Calculations on orthorhombic La$_3$In$_4$ in Cmcm with DFT-r2SCAN yield a density of states at the Fermi energy of 0.59 per eV per atom.
With DFT-r2SCAN, we obtain for orthorhombic LaVFe$_{11}$ in Imm2 a density of states at the Fermi energy of 0.50 per eV per atom.
With DFT-r2SCAN, we obtain for LaCoGe3 in Cmmm a density of states at the Fermi energy of 0.47 per eV per atom.
With r2SCAN+U, we obtain for trigonal Ba$_3$Bi$_2$MnO$_9$ in P$\bar{3}$m1 a density of states at the Fermi energy of 0.072 per eV per atom.